Calculated properties

HSE06 run on Na4Cr3UO14 in P-1, triclinic finished: calculated smallest direct gap = 3.90 eV
r2SCAN+U run on Ba2Fe2Ti4O13 in C2/m, monoclinic finished: me* = 22.00 m₀
r2SCAN+rVV10 run on ScInSb2 in Pm, monoclinic finished: volumetric mass density = 5.65 g/cc, energy relative to competing phases = 52 meV per atom, E_coh = 3.73 eV atom⁻¹, D(EF) = 0.14 per eV per atom
DD-RSH-CAM run on Li2LaYTe4 in P2/m, monoclinic finished: calculated E_gap = 1.8 eV
r2SCAN run on BaSrCu3AmO7 in Pmm2, orthorhombic (remark: One compound that might be among its lowest competing phases, Ba8Sr2Cu15Am5O35 (structure by analogy, space group Pmm2, with 65 atoms in its primitive cell), went uncalculated, so the energy above the hull may be too low) finished: energy above the convex hull = 45 meV per atom
r2SCAN run on Mg2CrRh5B2 in P4/mbm finished: bulk modulus B0 = 185 GPa
r2SCAN run on Ba3PdAg3 in C2/m, monoclinic finished: enthalpy of formation = -0.3 eV atom⁻¹
derived from HSE06, and from the study of doping limits (r2SCAN, against HSE06's band edges) run on Rh2O3(II)-type indium oxide finished: width of the Fermi-level window between the doping limits = 3.46 eV